Compound, Space group, Functional, Remark, Result
Ti4In2C, "Pnnm, no. 58", r²SCAN, -, cell volume V 238.4 Å³; number of formula units Z 2
CaMn5As4, "C2/m, no. 12", r²SCAN, -, unit cell volume 404.2 Å³; number of formula units Z 2; volume per atom 20.21 Å³
Sr2Pb2SmCu3O8, "P4/mmm, no. 123", r²SCAN, -, volume of the conventional unit cell (16 atoms) 231.4 Å³; volume per atom 14.46 Å³
Ta3Hg, Pm-3n, LDA, -, unit cell volume 139.8 Å³; number of formula units Z 2; volume per atom 17.48 Å³
lanthanum indate, "P2_1/m, no. 11", PBEsol, -, unit cell volume 160.7 Å³; number of formula units Z 2
LaNi2PC, "Cmcm, no. 63", HSE06, -, cell volume 280.4 Å³; number of atoms in the cell 20; volume per atom 14.02 Å³
iron chromium sulfide, "Fd-3m, no. 227", optB86b-vdW, not the ground state, volume of the conventional unit cell (Z = 8) 963.2 Å³; volume per atom 17.20 Å³
rock-salt SnP, Fm-3m, SCAN, -, cell volume V 171.2 Å³; number of atoms in the cell 8; volume per atom 21.40 Å³
Hf4Pt7Ge6, Im-3m, PBE, -, unit cell volume (Z = 2) 580.1 Å³
α-tungsten monoboride, -, r²SCAN, -, unit cell volume 165.4 Å³; number of atoms in the cell 16
AgNi3Al4, "P4/mmm, no. 123", SevenNet-0 (machine-learned potential), -, cell volume (Z = 1) 104.9 Å³
AgInGa4Te2S2Se4, P2, LDA, -, conventional cell volume (Z = 1) 352.8 Å³
CaPdNi, Imma, SevenNet-0 (machine-learned potential), -, unit cell volume (Z = 4) 207.2 Å³
Sb, Pm-3m, SevenNet-l3i5 (machine-learned potential), -, volume of the conventional unit cell 30.04 Å³; number of atoms in the cell 1
Pt4NiPd3Au4Ga4, I4mm, PET-OMat-S (machine-learned potential), -, unit cell volume 496.2 Å³; number of atoms in the cell 32; volume per atom 15.51 Å³
MgLaCdIn, F-43m, PET-MAD-S 1.6 (machine-learned potential), -, volume of the unit cell 407.6 Å³; number of atoms in the cell 16; volume per atom 25.48 Å³